Task: estimate the r²SCAN+rVV10 result for Ba4Zn2Sb3P [Cm].
Answer: conventional cell volume (20 atoms) 674.1 Å³ and volume per atom 33.70 Å³

Q: What does r²SCAN give for orthorhombic Mg2C3 [Pnnm]?
A: The unit cell volume is 125.3 Å³ and the number of formula units Z is 2.

Task: estimate the r²SCAN result for trigonal HfTi2GeC4 [P3m1].
Answer: unit cell volume (Z = 1) 107.6 Å³

Task: estimate the HSE result for tetragonal HfFeNiSi2 [I-4m2].
Answer: conventional cell volume 132.0 Å³, number of atoms in the cell 10 and volume per atom 13.20 Å³

Task: estimate the r²SCAN result for Cu2HgSnSe3S [Cm].
Answer: cell volume V (16 atoms) 381.2 Å³

Q: What does BLYP give for natalyite (NaVSi2O6)?
A: The unit-cell volume (Z = 4) is 452.0 Å³ and the volume per atom is 11.30 Å³.

Task: estimate the r²SCAN result for hexagonal PtIr3Ge2 [P-6m2].
Answer: cell volume V (Z = 1) 87.67 Å³ and volume per atom 14.61 Å³

Q: What does BEEF-vdW give for trigonal IrNi3Cu6Al2 [P3m1]?
A: The unit cell volume (12 atoms) is 149.0 Å³.

Task: estimate the r²SCAN result for monoclinic Na2Mn(SO4)F2 [C2/m].
Answer: unit cell volume 508.8 Å³ and number of atoms in the cell 40

Q: What does r²SCAN give for tetragonal ordered Cd0.5Zn0.5GeAs2 [I-4]?
A: The cell volume V (16 atoms) is 382.7 Å³.

Q: What does r²SCAN give for monoclinic NdTaO4 [P21/c]?
A: The volume of the conventional unit cell is 342.0 Å³ and the number of formula units Z is 4.

Task: estimate the r²SCAN+rVV10 result for Sn4SeS3 [P1].
Answer: unit cell volume 406.0 Å³, number of formula units Z 2 and volume per atom 25.37 Å³

Q: What does PET-MAD-S 1.6 (machine-learned potential) give for tetragonal Cd3S2Se [I4/mmm]?
A: The unit cell volume (12 atoms) is 253.3 Å³ and the volume per atom is 21.11 Å³.

Task: estimate the GGA-PBE result for cubic ordered Sn0.75Si0.25C [P-43m].
Answer: unit-cell volume 117.6 Å³, number of atoms in the cell 8 and volume per atom 14.69 Å³

Task: estimate the r²SCAN result for GeSiO4 [I-4].
Answer: conventional cell volume 184.0 Å³ and number of formula units Z 2

Q: What does r²SCAN give for hexagonal NpB2 [P6/mmm]?
A: The unit cell volume (3 atoms) is 34.71 Å³.

Q: What does PET-OMat-S (machine-learned potential) give for monoclinic Cs3LaLu2S6 [Cm]?
A: The volume of the unit cell is 715.3 Å³, the number of atoms in the cell is 24 and the volume per atom is 29.80 Å³.

Task: estimate the LDA result for rhombohedral TaGe [R-3m].
Answer: unit cell volume (hexagonal axes) 223.3 Å³, number of formula units Z 6 and volume per atom 18.61 Å³

Q: What does GAM give for tetragonal Pt2CuAl [I4/mmm]?
A: The unit cell volume (Z = 2) is 113.7 Å³.

Task: estimate the SevenNet-l3i5 (machine-learned potential) result for rhombohedral GeZrO3 [R3m].
Answer: volume of the conventional unit cell (hexagonal axes, Z = 3) 226.4 Å³

Q: What does r²SCAN+D3(BJ)-ATM give for tetragonal MgHfZrIn3 [I4/mmm]?
A: The volume of the unit cell is 518.9 Å³ and the number of formula units Z is 4.

Task: estimate the PET-OMat-S (machine-learned potential) result for rhombohedral Ru2Ir2Co [R3m].
Answer: volume of the unit cell (hexagonal axes, Z = 3) 204.1 Å³

Q: What does MACE-MPA-0+D3(BJ) (machine-learned potential) give for Mg2PbSe2S [C2/m]?
A: The volume of the conventional unit cell (Z = 2) is 262.2 Å³ and the volume per atom is 21.85 Å³.

Task: estimate the r²SCAN+rVV10 result for rhombohedral Ta6CN5 [R32].
Answer: volume of the unit cell (hexagonal axes) 389.1 Å³, number of formula units Z 3 and volume per atom 10.81 Å³